At the SevenNet-l3i5 (machine-learned potential) level, 2H-metallic silver shows a unit-cell volume of 36.11 Å³, a number of atoms in the cell of 2 and a volume per atom of 18.06 Å³.
At the r²SCAN level, Rh2W [Immm] shows a unit-cell volume of 86.02 Å³ and a number of formula units Z of 2.
According to r2SCAN+rVV10, Cl2HSc [P6_3/mmc] has a unit-cell volume (8 atoms) of 134.2 Å³.
According to MS2, CsGaPH [P3m1] has a unit-cell volume (Z = 1) of 93.37 Å³.
At the MACE-MPA-0 (machine-learned potential) level, Ge4Si3Sn3 [Cm] shows a unit-cell volume (20 atoms) of 510.3 Å³.
According to LDA, Hf2S8TiZr [P-42m] has a unit-cell volume of 227.0 Å³ and a number of formula units Z of 1.
According to GGA-PBE, CuPt-ordered AsGa2P has a unit-cell volume (hexagonal axes, 12 atoms) of 267.0 Å³.
According to r2SCAN+rVV10, Br2CdS2Sn2 [C2/m] has a unit-cell volume of 393.8 Å³ and a number of atoms in the cell of 14.
According to r2SCAN+rVV10, GeTeTi [P4/nmm] has a unit-cell volume of 124.5 Å³ and a number of formula units Z of 2.
At the MACE-MPA-0 (machine-learned potential) level, Ge8Si3Sn [P3m1] shows a unit-cell volume of 283.3 Å³, a number of formula units Z of 1 and a volume per atom of 23.61 Å³.
At the GGA-PBEsol level, O5PTa [P4/nmm] shows a unit-cell volume (Z = 2) of 166.6 Å³.
At the TPSS level, Ca6HfS6Se2 [Fm-3m] shows a unit-cell volume (Z = 4) of 1509 Å³.
At the GGA-PBEsol level, Sc4InN5 [Immm] shows a unit-cell volume of 229.6 Å³ and a number of formula units Z of 2.
At the r²SCAN level, FrLuS2 [P6_3/mmc] shows a unit-cell volume of 228.6 Å³, a number of formula units Z of 2 and a volume per atom of 28.58 Å³.
According to PET-OMAD-S (machine-learned potential), Ag6La2Sr [P6/mmm] (remark: doubtful: it relaxed to a cell whose proportions differ from the given one's by over 8%) has a unit-cell volume of 214.0 Å³, a number of atoms in the cell of 9 and a volume per atom of 23.77 Å³.
At the r²SCAN level, HHf8N7 [Fm-3m] shows a unit-cell volume of 739.8 Å³, a number of formula units Z of 4 and a volume per atom of 11.56 Å³.